Calculated properties

Cd3SnF2 (Cmcm), at 1 GPa by rVV10 => density of states within about 0.4 eV of the Fermi energy 0.214 states/eV per atom
Ba2Sr2Ir2O9 (P-3m1, trigonal) by v2-sregTM => density of states within about 0.4 eV of the Fermi energy 0.365 states/eV per atom, spin polarization around the Fermi energy -54.91 %, largest atomic spin magnetic moment 1.126 Bohr magnetons
La2RhPt3Si4 (P-4m2), Ni substituting for Si (site 3 of 3), 25% Ni by DFT-PBEsol (remark: doubtful: the average over energy may be far from the value at the Fermi level itself, and can even change the other way) => density of states within about 0.4 eV of the Fermi energy 0.575 states/eV per atom
Sr2Au6Ga3 (R-3c) by SCAN+rVV10 => density of states within about 0.4 eV of the Fermi energy 0.315 states/eV per atom
Ca8Ni3Pt (Pm) by WC => density of states within about 0.4 eV of the Fermi energy 0.767 states/eV per atom
Y6As2PTe3 (P-1), Se substituting for Te (site 2 of 2), 1 in 9 by r²SCAN+SOC => density of states within about 0.4 eV of the Fermi energy 0.338 states/eV per atom
TaNb3Co2Ni2 (I4mm, tetragonal), superlattice with 1/1 periodicity by N12 => density of states within about 0.4 eV of the Fermi energy 0.870 states/eV per atom
Pt2Sn3 (P63/mmc), Rh substituting for Pt, 25% Rh by DFT-r2SCAN => density of states within about 0.4 eV of the Fermi energy 0.303 states/eV per atom